DFT results

With DFT (r2SCAN), we obtain for K2NdP5O15 (Cc, monoclinic) (remark: signs depend on the cell's orientation) a Pockels coefficient (r33) of 0.70 pm/V, a Pockels coefficient (r13) of -0.56 pm/V, a Pockels coefficient (r62) of 0.46 pm/V, a Pockels coefficient (r23) of 0.38 pm/V, a Pockels coefficient (r11) of -0.30 pm/V and a Pockels coefficient (r51) of -0.28 pm/V.

With DFT (r2SCAN), we obtain for La2Ti2O7 (P21) (remark: signs depend on the cell's orientation) a Pockels coefficient (r22) of -21.0 pm/V, a Pockels coefficient (r61) of -14.7 pm/V, a Pockels coefficient (r12) of -6.02 pm/V, a Pockels coefficient (r32) of -2.08 pm/V, a Pockels coefficient (r52) of -0.66 pm/V and a Pockels coefficient (r63) of -0.62 pm/V.

Calculations on hexagonal KLiSO4 with DFT (r2SCAN) (remark: signs depend on the cell's orientation) yield a Pockels coefficient (r33) of -1.36 pm/V, a Pockels coefficient (r51) of 0.60 pm/V, a Pockels coefficient (r13) of 0.53 pm/V and a Pockels coefficient (r41) of -0.12 pm/V.

Calculations on MgScAlO4 (R3m) with DFT (r2SCAN) (remark: signs depend on the cell's orientation) yield a Pockels coefficient (r22) of 0.86 pm/V, a Pockels coefficient (r33) of 0.59 pm/V, a Pockels coefficient (r13) of 0.27 pm/V and a Pockels coefficient (r51) of -0.01 pm/V.

With DFT (r2SCAN), we obtain for Pb2B2O5 (P1, triclinic) (remark: signs depend on the cell's orientation) a Pockels coefficient (r51) of -1.62 pm/V, a Pockels coefficient (r23) of -1.27 pm/V, a Pockels coefficient (r63) of -0.78 pm/V, a Pockels coefficient (r11) of -0.75 pm/V, a Pockels coefficient (r21) of 0.68 pm/V and a Pockels coefficient (r52) of -0.55 pm/V.

Calculations on Ge3(PO4)F3 (P1, triclinic) with DFT (r2SCAN) (remark: signs depend on the cell's orientation) yield a Pockels coefficient (r43) of 1.80 pm/V, a Pockels coefficient (r23) of -1.72 pm/V, a Pockels coefficient (r33) of 1.72 pm/V, a Pockels coefficient (r51) of 1.53 pm/V, a Pockels coefficient (r63) of 1.38 pm/V and a Pockels coefficient (r21) of 0.68 pm/V.

Calculations on Bi3W2SbO12 (P1, triclinic) with DFT (r2SCAN) (remark: signs depend on the cell's orientation) yield a Pockels coefficient (r23) of 4.60 pm/V, a Pockels coefficient (r31) of -2.74 pm/V, a Pockels coefficient (r52) of -1.78 pm/V, a Pockels coefficient (r21) of -1.73 pm/V, a Pockels coefficient (r13) of 1.55 pm/V and a Pockels coefficient (r51) of -1.49 pm/V.

With DFT (r2SCAN), we obtain for MgIn2GeN4 (I-42m, tetragonal) (remark: signs depend on the cell's orientation) a Pockels coefficient (r63) of -1.20 pm/V and a Pockels coefficient (r41) of -0.78 pm/V.

With DFT (r2SCAN), we obtain for Lu3AlO6 (Cmc2_1, orthorhombic) (remark: signs depend on the cell's orientation) a Pockels coefficient (r33) of 1.14 pm/V, a Pockels coefficient (r23) of -0.92 pm/V, a Pockels coefficient (r51) of -0.80 pm/V, a Pockels coefficient (r13) of -0.30 pm/V and a Pockels coefficient (r42) of -0.23 pm/V.

Calculations on Pb2ZrTiO6 (P4mm, tetragonal) with DFT (r2SCAN) (remark: signs depend on the cell's orientation) yield a Pockels coefficient (r51) of 28.4 pm/V, a Pockels coefficient (r13) of 7.09 pm/V and a Pockels coefficient (r33) of 3.94 pm/V.